Formula, Symmetry, Method, Perceptual lightness L*, Colour parameter a*, "CIELAB b* (+ yellow, − blue)", C*
Sr2PtAu3Al4, P-4m2, r2SCAN, 85, -1, 2, 3
Ga4PdPtSr2, Amm2, r2SCAN, 78, 6, 11, 13
Ni2PdGe2, Immm, r2SCAN, 76, 0.00, 7, 7
HfCoPtZn, F-43m, r2SCAN, 75, -1, 3, 4
ScHf2Ni3, P4/mmm, r2SCAN, 69, -3, -1, 3
Mo4InGaC2, P-6m2, r2SCAN, 72, 7, -4, 8
Cu2MnNi, I4/mmm, r2SCAN, 80, 0.00, 0.00, 0.00
Ag2MgPd3, Cmmm, r2SCAN, 82, 0.00, 5, 5